Simulation summary

Formula & Symmetry & Method & Convex hull distance ΔE$_{hull}$ [meV/atom] & Cohesive energy [eV/atom] & Density ρ [g/cc] \\
\hline
Li$_{2}$B$_{3}$O$_{4}$F$_{3}$ & No. 19 & r2SCAN & 0.0 & 5.81 & 2.13 \\